Calculated properties

According to hybrid DFT (HSE06), CaSn<sub>3</sub>PbS<sub>5</sub> (Imm2) (remark: doubtful: the cell and its end members may not have kept one structure) has an energy relative to the composition-weighted average of CaPb<sub>4</sub>S<sub>5</sub> and CaSn<sub>4</sub>S<sub>5</sub> in their Immm forms of -0.467 meV/atom.